Simulation summary

K2NiF4-type TiSr2O4 (under +3.6% shear between [110] and [001]) was studied in HSE06 hybrid DFT, where its computed minimum direct band gap equals 3.627 eV.
Ta3N5 in Cmcm (-1.5% uniaxial strain along [100]) was studied in r2SCAN meta-GGA, where its computed minimum direct band gap equals 1.852 eV.